{"formula": "TaRh2Au", "sg": "P4/mmm", "xc": "r2SCAN", "reflectivity (450 nm) [%]": 63, "reflectivity (550 nm) [%]": 60, "reflectivity (633 nm) [%]": 59, "reflectivity (650 nm) [%]": 58}
{"formula": "SrB2S4", "sg": "P21/c", "xc": "r2SCAN", "electron effective mass m* [m0]": 1.80}
{"formula": "K2ReCl4F2", "sg": "I4/mmm", "xc": "r²SCAN+rVV10", "energy offset ΔE to the next same-spin valence band [eV]": 0.08}
{"formula": "Li2CaGe", "sg": "Fm-3m", "xc": "HSEsol", "K0 [GPa]": 42}
{"formula": "AgCuGeSe3", "sg": "Cc", "case": "mobile electrons", "xc": "r²SCAN+SOC", "remark": "The undoped crystal's own electrons and holes change the coefficient by 10 μV/K or more up to 10¹⁸ per cm³ at 300 K, up to 10¹⁹ at 600 K and up to 10²⁰ at 900 K, and the second set's often at heavier doping and lower temperature too. Those values hang on the gap, and on giving electrons and holes the same relaxation time. r2SCAN usually makes a gap too narrow. HSE06 gives these bands a gap of 0.41 eV", "thermopower S with 1e+18 carriers/cm³ at 600 K [μV K⁻¹]": -55, "thermopower S with 1e+19 carriers/cm³ at 600 K [μV K⁻¹]": -94, "thermopower S with 1e+20 carriers/cm³ at 600 K [μV K⁻¹]": -115}
{"formula": "NbO/AlN (000-1) Schottky contact", "xc": "r2SCAN", "specific interfacial energy [J/m^2]": 0.12}
{"formula": "Pb2SbAt", "sg": "R-3m", "xc": "r²SCAN+rVV10", "number of electrons in occupied 6s states per Pb atom": 1.9, "lead 6s band centre (filled states only, Fermi level at zero) [eV]": -8.62, "number of electrons in occupied 6p states per Pb atom": 1.9, "lead 6p band centre (filled states only, Fermi level at zero) [eV]": -3.63, "number of electrons in occupied 5s states per Sb atom": 1.6, "antimony 5s band centre (filled states only, Fermi level at zero) [eV]": -9.42}
{"formula": "AgGaTeSe", "sg": "I212121", "case": "mobile electrons", "xc": "HSE06+SOC", "largest ratio of power factor to scattering time at 900 K with a thermopower of at least 100 μV/K in magnitude [×10¹⁰ W/(m K² s)]": 6.4}
{"formula": "LaNi9In2", "sg": "P4/mbm", "xc": "r2SCAN", "average Bader volume of La [Å³]": 19.5, "average Bader volume of Ni [Å³]": 12.6, "average Bader volume of In [Å³]": 16.3}
{"formula": "Li6OsN4", "sg": "P42/nmc", "xc": "r2SCAN", "energy above the convex hull [meV/atom]": 0.0, "cohesive energy Ec [eV atom⁻¹]": 3.85, "D_calc [g/cc]": 4.46, "SOC-corrected formation energy [eV atom⁻¹]": -0.514}
{"formula": "Ti2W", "sg": "P-3m1", "xc": "r2SCAN", "Ti 3d contribution to N(EF) in states per eV per Ti atom": 0.91, "W 5d contribution to N(EF) in states per eV per W atom": 0.61}
{"formula": "Al0.244In0.756Sb", "sg": "F-43m", "case": "randomly mixed alloy", "xc": "r²SCAN+rVV10", "formation energy per atom [eV atom⁻¹]": -0.2}
{"formula": "Fe5Ga3Ge2", "sg": "Cmcm", "xc": "r2SCAN", "average volume per atom [Å^3/atom]": 14}
{"formula": "CmOCl", "sg": "P4/nmm", "xc": "r2SCAN", "net magnetic moment [μB per formula unit]": 0.00}
{"formula": "Ca3Au", "sg": "Cmcm", "xc": "r2SCAN", "average net Bader charge per Ca atom [e]": 1.00, "average net Bader charge per Au atom [e]": -3.00}
{"formula": "Sr3N2", "sg": "C2/m", "case": "+3% uniaxial strain along [100], other dimensions held", "xc": "r2SCAN", "mean distance to the closest neighbouring atom [Å]": 2.579, "shortest N–neighbor distance in the first coordination shell [Å]": 2.529, "distance from nitrogen to the furthest atom in its first coordination sphere [Å]": 3.006}
{"formula": "ordered Ge0.25Si0.75Te", "sg": "R3m", "case": "temperature: 300", "xc": "Boltzmann equation in the hybrid HSE06", "average lattice thermal conductivity at 300 K from the Boltzmann transport equation (HSE06) [W m-1 K-1]": 4.17, "κL along the lowest-κ direction at 300 K (HSE06, BTE) [W m-1 K-1]": 2.97, "HSE06 Boltzmann-transport lattice thermal conductivity anisotropy (highest/lowest direction) at 300 K": 1.60, "average phonon linewidth-to-frequency ratio at 300 K from the Boltzmann transport equation with HSE06 [%]": 1.65, "relative coherence contribution to the lattice thermal conductivity at 300 K (BTE, HSE06) [%]": 4.36}
{"formula": "TlBr2Cl", "sg": "Pnna", "xc": "r²SCAN+rVV10 shifted to the HSE06 gap", "computed optical absorption onset relative to Eg [eV]": 0.22, "direct absorption onset at α = 10 μm⁻¹ [eV]": 2.88, "α_dir(589 nm) [per μm]": 0.00, "maximum theoretical PV efficiency for a 0.5-micrometer-thick absorber (direct absorption only) [%]": 13.6}
{"formula": "ordered Ba0.5Ca1.5IrAgN", "sg": "Fmmm", "xc": "MACE-MPA-0 (machine-learned potential)", "polycrystalline shear modulus in the Voigt-Reuss-Hill approximation [GPa]": 28.40, "Hill-averaged Young's modulus [GPa]": 73.12, "ω_max(Γ) of the simulation cell [cm⁻¹]": 634.5, "E_mix (ref. Ba2IrAgN and Ca2IrAgN, both P4/mmm) [meV/atom]": 45.71, "Hill-averaged Poisson ratio": 0.287, "polycrystalline P-wave velocity [km s⁻¹]": 3.733}
{"formula": "AgMg2InSe4", "sg": "Cm", "xc": "r²SCAN+rVV10", "maximum directional lattice thermal conductivity at 300 K from the Boltzmann transport equation with r2SCAN [W m-1 K-1]": 1.50}
{"formula": "Mg4RhPd2", "sg": "Cmmm", "xc": "r2SCAN", "ωp [eV]": 4.71, "Fermi-surface rms average of vF [×10⁵ m/s]": 6.47, "electrical resistivity times electron MFP [×10⁻¹⁶ Ω m²]": 15.5, "lowest Drude plasma frequency [eV]": 4.57, "maximum plasma frequency [eV]": 4.81, "best-axis ρλ [×10⁻¹⁶ Ω m²]": 15.1}
{"formula": "ordered Hg0.5Cd0.5Te", "sg": "R3m", "xc": "r²SCAN+rVV10", "formation energy per atom [eV atom⁻¹]": -0.3}
{"formula": "FeUI6", "sg": "C2/m", "xc": "r²SCAN+U+rVV10", "Fe-site μ_spin magnitude (incl. SOC) [μB]": 3.64, "U-site μ_spin magnitude (incl. SOC) [μB]": 1.96}
{"formula": "Y5IrCu4", "sg": "P4/mmm", "xc": "r2SCAN", "K0 [GPa]": 82}